Computed values

[r2SCAN+rVV10] PtAsS4 (C2/m): bulk modulus B = 41 GPa
[DFT-r2SCAN] Sr2Ir4InSb3 (P-4m2): bulk modulus B = 122 GPa
[DFT-r2SCAN] Hf2InN (P63/mmc): bulk modulus B = 156 GPa
[DFT-r2SCAN] Ti4ZnSi7 (I-4m2): bulk modulus B = 135 GPa
[DFT-PBEsol] Mg2ZnPb3Se3Te3 (P31m): bulk modulus B = 39 GPa
[DFT-PBEsol] Ca2Zn4Al3Sn (C222) (remark: doubtful: it relaxed to a cell whose proportions differ from the given one's by over 8%): bulk modulus B = 66 GPa
[DFT-r2SCAN] BaMgPt2In (I-4m2): bulk modulus B = 78 GPa
[DFT-PBEsol] HfTa4NbC6 (P3m1): bulk modulus B = 324 GPa
[DFT-r2SCAN] Sr2IrPtSn4 (Amm2): bulk modulus B = 64 GPa
[DFT-r2SCAN] Ti3Ru2Pd (P4/mmm): bulk modulus B = 203 GPa
[DFT-r2SCAN] La2CoNi3Ge4 (P-4m2): bulk modulus B = 116 GPa
[DFT-r2SCAN] OsAl2 (P6222): bulk modulus B = 206 GPa
[DFT-r2SCAN] Mn6Ge2CN (P-4m2): bulk modulus B = 105 GPa
[optB88-vdW] Ti2Rh2AsP (P-4m2): bulk modulus B = 161 GPa
[r2SCAN+rVV10] BaAgAs (P63/mmc): bulk modulus B = 53 GPa
[DFT-PBEsol] PdAl (P213): bulk modulus B = 167 GPa